First-principles data

1. CaZn2N2 in P-3m1: HSE06+D3 conventional cell volume (5 atoms) 59.25 Å³
2. rock-salt VC in Fm-3m: r2SCAN-L cell volume V 71.87 Å³, number of atoms in the cell 8, volume per atom 8.984 Å³
3. VTiHfN$_{4}$ in Cmc2$_{1}$: HSE06 unit cell volume 277.7 Å³, number of formula units Z 4
4. AlBNP in P3m1: r²SCAN unit cell volume (Z = 1) 45.90 Å³
5. IrPt2 in Cmcm: r²SCAN volume of the unit cell 179.0 Å³, number of atoms in the cell 12, volume per atom 14.92 Å³
6. BiTi$_{2}$ in I4/mmm: GGA-PBEsol volume of the unit cell (12 atoms) 237.0 Å³
7. ZrScGe$_{3}$ in Pmmn: r²SCAN volume of the unit cell (10 atoms) 185.6 Å³, volume per atom 18.56 Å³
8. ZnHgSe$_{2}$ in P3m1: PET-MAD-S 1.6 (machine-learned potential) unit-cell volume (20 atoms) 521.9 Å³
9. Sc3HfO6 in P21/m: MACE-MPA-0 (machine-learned potential) cell volume V 223.6 Å³, number of formula units Z 2
10. Pd7Ni5 in C2/m: MACE-MPA-0 (machine-learned potential) volume of the unit cell (Z = 2) 328.4 Å³, volume per atom 13.68 Å³
11. FeIrCaGe$_{2}$ in F222: HSE06 conventional cell volume (20 atoms) 355.8 Å³, volume per atom 17.79 Å³
12. PbPdCo2O4 in P2/m: GGA-PBEsol cell volume V (Z = 1) 90.26 Å³